Computed values

DFT (PBEsol) gives Ti2Ni5Pd (space group I4/mmm) a conventional cell volume (Z = 2) of 189.8 Å³ and a volume per atom of 11.86 Å³.
DFT (PBEsol) gives TaVS5 (space group I4mm) a conventional cell volume (14 atoms) of 432.6 Å³.